DFT results

We ran r2SCAN+rVV10 on BaAg2SnSe4 (I222, orthorhombic) and found that its stiffness coefficient c11 is 86.8 GPa, its stiffness coefficient c12 is 38.6 GPa, its stiffness coefficient c13 is 27.3 GPa, its stiffness coefficient c22 is 47.0 GPa, its stiffness coefficient c23 is 22.8 GPa and its stiffness coefficient c33 is 46.2 GPa. When Y2IrSi (P2_1/m, monoclinic) is calculated with r2SCAN meta-GGA, the stiffness coefficient c46 is -1.9 GPa. We ran r2SCAN meta-GGA on BiMg2O4 (C2/m, monoclinic) and found that its stiffness coefficient c44 is 63.6 GPa, its stiffness coefficient c55 is 54.5 GPa, its stiffness coefficient c66 is 51.1 GPa, its stiffness coefficient c15 is 12.0 GPa, its stiffness coefficient c25 is 1.8 GPa and its stiffness coefficient c35 is 10.9 GPa. When Zr7In3 (C2/m, monoclinic) is calculated with r2SCAN meta-GGA, the stiffness coefficient c11 is 164 GPa, the stiffness coefficient c12 is 75.7 GPa, the stiffness coefficient c13 is 51.2 GPa, the stiffness coefficient c22 is 130 GPa, the stiffness coefficient c23 is 87.0 GPa and the stiffness coefficient c33 is 157 GPa.